| formula | symmetry | case | method | phonon frequency below which 50% of the heat is carried for a grain size of 100 nm [cm⁻¹] | phonon frequency below which 90% of the heat is carried for a grain size of 100 nm [cm⁻¹] |
|---|---|---|---|---|---|
| La3NS3 | Pnma | calculated at 300 K | DFT (r2SCAN) | 59 | 151 |